First-principles data

[r2SCAN] hexagonal Al9Ni2Sr in P6/mmm: modulus of rigidity (G) = 54.9 GPa, elastic modulus = 136 GPa, Poisson ratio (ν) = 0.24, theoretical density = 3.54 g/cm^3, bulk modulus = 88.0 GPa, universal anisotropy factor AU = 0.14
[SCAN] orthorhombic thorium monosilicide in Pnma: formation enthalpy = -0.7 eV/atom [measured: formation enthalpy = -128 kJ/mol, or -0.6633 eV/atom (orthorhombic, 298 K)]
[r2SCAN] Sb2SO6 in Ccce: directional harmonic mean hole mass ⟨1/mh*⟩⁻¹ = 1.065 m_0, median optical excitation energy = 6.547 eV
[r2SCAN with HSE06 band edges] y-yttrium pyrosilicate, Y-site Zr (Zr_Y), under the most favorable growth conditions for the defect (remark: further charges may be stable): defect formation energy at the valence band maximum (q = +1) = -3.48 eV, defect formation energy at the valence band maximum (q = 0) = 1.83 eV, defect formation energy at the valence band maximum (q = -1) = 8.00 eV, defect formation energy at the valence band maximum (q = -2) = 13.99 eV, defect formation energy at the valence band maximum (q = -3) = 20.54 eV
[r2SCAN+SOC] triclinic C30H32N2O2S2Si2 in P-1: spin-splitting energy ΔE (VB) = 0.00 meV, valence-band spin-splitting constant = 0.00 eV Å, spin splitting of the conduction band = 0.00 meV, linear spin-splitting coefficient of the conduction band = 0.00 eV Å
[r2SCAN+rVV10] orthorhombic Tl2NaBr3 in Immm: theoretical smallest direct band-gap energy Eg,dir = 2.92 eV, theoretical band gap including spin-orbit coupling = 2.34 eV
[r2SCAN] MgCdZn3Te5 in Cm, (010) surface, 8.8 Å film: surface ionization potential (IP) = 5.6 eV
[r2SCAN+rVV10 with HSE06 band edges] orthorhombic Hf1 S3 Sn1 in Pnma, Ho-for-Sn substitution, in the growth that favours it most: defect formation energy at the valence band maximum (q = +1) = -0.01 eV, defect formation energy at the valence band maximum (q = 0) = 1.64 eV
[r2SCAN] hexagonal Ru12Ca2P7 in P-6: imaginary part of the dielectric constant due to interband transitions at 3 eV = 15, imaginary part of the dielectric constant due to interband transitions at 5 eV = 8.5
[HSE06] trigonal Cr2FeKO8 in P-3: theoretical energy gap = 3.3 eV
[r2SCAN] hexagonal Sc6YLa in P-6m2: electric field gradient Vzz at La = 2.26 ×10²¹ V/m², electric field gradient asymmetry η at the lanthanum nucleus = 0.00, absolute value of the nuclear quadrupole coupling constant of lanthanum = 11.2 MHz, highest zero-field quadrupole resonance frequency of the La nuclei = 2.41 MHz, electric field gradient Vzz at Y = 2.37 ×10²¹ V/m², electric field gradient asymmetry η at the yttrium nucleus = 0.00
[PBEsol] rhombohedral ordered Hf0.5Zr0.5As0.5P0.5 in R3m: softest optical mode frequency at q = 0 (negative if unstable) = 144.1 cm-1